Q: What does DFT (r2SCAN) give for the (100) surface of Cs2MoOBr5 in I4mm (7.5 Å film)?
A: The surface IP is 6.0 eV.

Q: What does DFT (r2SCAN) give for Pd<sub>3</sub>Co<sub>2</sub>O<sub>9</sub> in P-1, #2?
A: The largest atom-resolved magnetic moment is 0.06 μ_B, the μ<sub>0M</sub> is 0.00 T and the min(E<sub>non</sub>-FM) − E<sub>FM</sub> is -21 meV per magnetic atom.

Task: estimate the DFT (r2SCAN) result for HfScN<sub>2</sub> in P4/mmm, #123.
Answer: per-atom electron population of the occupied Sc(3d) states 1.5, occupied Sc 3d band centre relative to E<sub>F</sub> -4.30 eV, per-atom electron population of the occupied Hf(5d) states 2.3, occupied Hf 5d band centre relative to E<sub>F</sub> -4.73 eV, per-atom electron population of the occupied N(2p) states 4.2 and occupied N 2p band centre relative to E<sub>F</sub> -5.07 eV

Task: estimate the hybrid DFT (HSE06) result for Mg replacing Si in β-trisilicon tetranitride (remark: further charges may be stable).
Answer: zero-phonon energy for electron capture at a centre of charge -1 4.31 eV, reorganization energy for electron capture by the q = -1 defect 0.89 eV, ⟨ħω⟩ (e⁻ capture, initial q = -1) 92 meV, lower bound to the Huang-Rhys S factor for electron capture at a centre in charge state -1 9.7, classical energy barrier to non-radiative electron capture by the defect in charge state -1 3.28 eV and emission peak energy for radiative electron capture in charge state -1 3.42 eV

Q: What does r2SCAN+rVV10 give for IrGdBr<sub>6</sub> in C2, #5?
A: The energy above the convex hull is 50 meV/atom, the cohesive energy per atom is 3.80 eV per atom, the mass per unit volume is 5.81 g/cm³ and the formation energy with SOC is -1.201 eV per atom.

Q: What does DFT (r2SCAN) give for a (0001)-oriented diiron silicide surface in P-3m1, #164 (outermost layer a half-occupied layer of Fe, subsurface Si)?
A: The local magnetic moment of the topmost Fe atoms is 2.76 μ_B.

Q: What does DFT (r2SCAN) give for GaNi<sub>2</sub>Cr in P4/mmm, #123?
A: The D(E) averaged from about 0.2 eV below to about 0.2 eV above E<sub>F</sub> is 0.569 states/eV per atom, the Fermi-surface average of v<sub>F</sub> is 3.753 10⁵ m/s, the spin polarization near E<sub>F</sub> is 25.65 %, the VRH shear modulus G is 73.54 GPa, the E<sub>VRH</sub> is 192.0 GPa and the elastic modulus C<sub>11</sub> is 240.9 GPa.

Q: What does DFT (r2SCAN) give for ScCu4Au in F-43m?
A: The heat of formation is -0.3 eV per atom.

Task: estimate the DFT (r2SCAN) result for IrNi<sub>12</sub>Co<sub>3</sub> in P4/mmm, #123.
Answer: abs(m<sub>spin</sub>) on Co (SOC) 2.04 μ_B, abs(m<sub>spin</sub>) on Ir (SOC) 0.65 μ_B and spin contribution to the total magnetic moment with SOC 15.22 μB per formula unit

Task: estimate the r2SCAN and r2SCAN+rVV10 result for ordered HfSe<sub>1.5</sub>S<sub>1.5</sub> in Pm, #6 (remark: signs depend on the cell's orientation).
Answer: Pockels tensor component r<sub>53</sub> -0.23 pm/V, Pockels tensor component r<sub>42</sub> 0.17 pm/V, Pockels tensor component r<sub>21</sub> 0.16 pm/V and Pockels tensor component r<sub>23</sub> 0.00 pm/V

Q: What does DFT (LDA) give for Au3Sn4 in C2/m?
A: The D(E) averaged from about 0.2 eV below to about 0.2 eV above E<sub>F</sub> is 0.377 states/eV per atom.

Q: What does Meep, on r2SCAN with the gap of HSE06 give for Sn<sub>3</sub>CrGaZn<sub>7</sub>ON<sub>11</sub> in Pmn2<sub>1</sub>, #31 (gap: HSE06, wavelength: 193, period: 100, width: 30, height: 150)?
A: The wire-grid extinction ratio (ER) at λ = 193 nm is 51.8 dB and the wire grid polarizer transmission (193 nm) is 27 %.

Task: estimate the DFT (r2SCAN) result for a (112)-oriented Co<sub>2</sub>MoB<sub>4</sub> surface in Immm, #71 (outermost layer B, subsurface CoB).
Answer: perpendicular relaxation of the outermost boron atoms away from the slab's central plane -0.12 Å

Q: What does DFT (r2SCAN) give for BiLuO<sub>2</sub> in R-3m, #166 (remark: without LO-TO splitting)?
A: The maximum zone-center phonon frequency (no LO-TO splitting) is 565 1/cm.

Q: What does DFT (r2SCAN) give for TaGaPtO<sub>6</sub> in P4<sub>2</sub>nm, #102 (remark: signs depend on the cell's orientation)?
A: The purely electronic Pockels coefficient r33 is 0.03 pm/V, the purely electronic Pockels coefficient r13 is 0.84 pm/V and the purely electronic Pockels coefficient r51 is 0.72 pm/V.

Task: estimate the DFT (r2SCAN) result for ordered CaIrIn<sub>0.5</sub>Ga<sub>1.5</sub> in Cm, #8.
Answer: elastic tensor component C<sub>11</sub> 85.9 GPa, elastic tensor component C<sub>12</sub> 41.8 GPa, elastic tensor component C<sub>13</sub> 36.0 GPa, elastic tensor component C<sub>22</sub> 114 GPa, elastic tensor component C<sub>23</sub> 87.5 GPa and elastic tensor component C<sub>33</sub> 99.0 GPa

Q: What does DFT (r2SCAN) give for Sr<sub>3</sub>BN<sub>3</sub> in P4/mmm, #123?
A: The constant-volume specific heat capacity at 298 K is 0.441 J g⁻¹ K⁻¹.

Q: What does DFT (r2SCAN) give for PtNi<sub>4</sub>Y in Cmmm, #65?
A: The elastic tensor component C<sub>44</sub> is 66.6 GPa, the elastic tensor component C<sub>55</sub> is 84.7 GPa and the elastic tensor component C<sub>66</sub> is 79.5 GPa.

Task: estimate the DFT (r2SCAN) result for ZnSnP2 in P-4m2.
Answer: electron polaron coupling constant α 0.129, polaron binding energy E<sub>pol</sub> (electron) 5.3 meV, electron-polaron mass m<sub>pol</sub> 0.18 m_0, Fröhlich α (holes) 0.181, polaron binding energy for holes 7.4 meV and average LO phonon energy 41 meV

Task: estimate the MVS result for Y<sub>2</sub>SSe<sub>2</sub> in Immm, #71 (-3% biaxial strain in the (100) plane).
Answer: calculated E<sub>g</sub> 1.7 eV

Task: estimate the DFT (r2SCAN) result for NbTbBa<sub>2</sub>O<sub>6</sub> in I4/m, #87 (remark: 4f levels left out).
Answer: energy above the convex hull 0.0 meV/atom and mass per unit volume 6.80 g/cm³

Task: estimate the DFT (r2SCAN) result for Pd<sub>4</sub>Ca<sub>3</sub>Ge<sub>4</sub> in Immm, #71.
Answer: bare conduction-electron plasma energy E<sub>p</sub> 4.29 eV, lowest bare plasma energy over all polarisations 3.12 eV, lowest plasmon excitation energy 14.05 eV, plasmonic quality factor −ε<sub>1</sub>/ε<sub>2</sub> at 633 nm 0.76 and solar-weighted absorptance of an optically thick sample 39 %

Q: What does DFT (r2SCAN) give for ThEu<sub>2</sub>H<sub>8</sub> in Immm, #71?
A: The mean Eu Bader volume is 18.6 Å³, the mean Th Bader volume is 20.2 Å³ and the mean H Bader volume is 8.4 Å³.

Task: estimate the r2SCAN+rVV10 result for SrPb2Te3 in P-3m1.
Answer: heat of formation -1.0 eV per atom

Task: estimate the DFT (r2SCAN) result for ordered CuIn<sub>0.75</sub>Al<sub>0.25</sub>Se<sub>2</sub> in P1, #1.
Answer: per-atom electron population of the occupied Cu(3d) states 9.8, VBM-referenced center of mass of the occupied Cu 3d partial DOS -1.73 eV, per-atom electron population of the occupied In(5s) states 1.1, VBM-referenced center of mass of the occupied In 5s partial DOS -6.62 eV, per-atom electron population of the occupied In(5p) states 1.5 and per-atom electron population of the occupied Al(3p) states 1.6

Q: What does DFT (r2SCAN) give for the InAs (001)–Tm interface?
A: The γ<sub>int</sub> is -2.86 J m⁻².

Task: estimate the DFT (PBEsol) result for ordered W<sub>0.5</sub>Mo<sub>0.5</sub> in Fd-3m, #227.
Answer: Drude plasma energy ħω_p averaged over directions 7.714 eV and product of resistivity and electron mean free path, averaged over directions 7.536 10⁻¹⁶ Ω m²

Q: What does r2SCAN+rVV10 give for CsTlTcBr6 in C2?
A: The mean atomic volume is 39 Å3/atom.

Q: What does hybrid DFT (HSE06) give for Be<sub>3</sub>Cs<sub>2</sub>Se<sub>4</sub> in Ibam, #72?
A: The calculated E<sub>g</sub> (direct) is 3.63 eV and the calculated band gap including spin-orbit coupling is 3.44 eV.

Q: What does DFT (r2SCAN) give for Ga<sub>3</sub>Zn<sub>4</sub>CaSr<sub>2</sub> in P-4m2, #115?
A: The Fermi-level DOS projected onto Sr 4d orbitals (per eV per Sr atom) is 0.66, the Fermi-level DOS projected onto Ca 3d orbitals (per eV per Ca atom) is 0.60, the Fermi-level DOS projected onto Zn 3d orbitals (per eV per Zn atom) is 0.011, the Fermi-level DOS projected onto Ga 4s orbitals (per eV per Ga atom) is 0.026 and the Fermi-level DOS projected onto Ga 4p orbitals (per eV per Ga atom) is 0.66.

Q: What does DFT (r2SCAN) give for Ag3ScF7 in Cm?
A: The per-atom electron population of the occupied Ag(4d) states is 9.7, the occupied Ag 4d band centre relative to E<sub>F</sub> is -1.61 eV, the per-atom electron population of the occupied Sc(3d) states is 1.0, the occupied Sc 3d band centre relative to E<sub>F</sub> is -4.55 eV, the per-atom electron population of the occupied F(2p) states is 5.6 and the occupied F 2p band centre relative to E<sub>F</sub> is -3.98 eV.

Q: What does r2SCAN+SOC give for AuBaTeF in P4/nmm, #129 (remark: The undoped crystal's own electrons and holes change the coefficient by 10 μV/K or more up to 10¹⁸ per cm³ at 900 K, and the second set's often at heavier doping and lower temperature too. Those values hang on the gap, and on giving electrons and holes the same relaxation time. r2SCAN usually makes a gap too narrow. HSE06 gives these bands a gap of 1.33 eV)?
A: The relaxation-time-normalized electrical conductivity of the undoped crystal parallel to the a axis at 600 K is 0.0024 ×10¹⁸ per Ω m s, the relaxation-time-normalized electrical conductivity of the undoped crystal parallel to the a axis at 900 K is 0.063 ×10¹⁸ per Ω m s, the σ<sub>c</sub>/τ (undoped, 600 K) is 0.00011 ×10¹⁸ per Ω m s and the σ<sub>c</sub>/τ (undoped, 900 K) is 0.0023 ×10¹⁸ per Ω m s.